Computed values

Q: What does DFT-r2SCAN give for rhombohedral AlGaP2 in R3m, no. 160?
A: The unit cell volume (hexagonal axes) is 244.4 Å³ and the number of atoms in the cell is 12.

Q: What does MS-B86bl give for Ga4NAs2P in R3m?
A: The unit cell volume (hexagonal axes) is 470.1 Å³ and the number of atoms in the cell is 24.